Calculations on fluorite PrO2 (Fm-3m) with PBEsol (remark: another spin order may be lower) yield a total magnetic moment of 1.00 μB/formula unit.
With r²SCAN+D4, we obtain for Mo2TeS3 (P3m1) a total magnetic moment of 0.00 μB/formula unit.
Calculations on InPO4 (P6222) with r2SCAN yield a total magnetic moment of 0.00 μB/formula unit.
Calculations on Cu4MnTe4 (C2/m, No. 12) with r2SCAN (remark: the magnetic order is undecided) yield a total magnetic moment of 4.13 μB/formula unit.
With r2SCAN, we obtain for AcNiRu (Imma, No. 74) (remark: the magnetic order is undecided) a total magnetic moment of 0.16 μB/formula unit.
With r²SCAN+rVV10, we obtain for InCr3S6 (C2/m, No. 12) a total magnetic moment of 0.00 μB/formula unit.
Calculations on ScMn2AlAs (I4mm, No. 107) with r2SCAN (remark: another spin order may be lower) yield a total magnetic moment of 4.78 μB/formula unit.
With r2SCAN, we obtain for CsWO2(AsO4) (Fddd, No. 70) a total magnetic moment of 0.00 μB/formula unit.